Simulation summary

When Sr7Ta4V2O21 (space group R32, no. 155) (u: 4.2, j: 0.47, bands: r2scan, kelvin: 600) is calculated with r2SCAN+DMFT on the frontier bands at 600 K with U = 4.2 eV and J = 0.47 eV, paramagnetic, the long-lived local moment along one axis from paramagnetic DMFT on the frontier bands is 1 μ_B.